Computed values

| compound | space group | functional | result |
|---|---|---|---|
| rhombohedral BaNiC₂O₆ | R3̄m, No. 166 | r2SCAN+U | ΔEf -1.98 eV/atom |
| orthorhombic GaFe₃ | Immm, No. 71 | r2SCAN meta-GGA | elastic constant C44 13.3 GPa; elastic constant C55 143 GPa; elastic constant C66 133 GPa |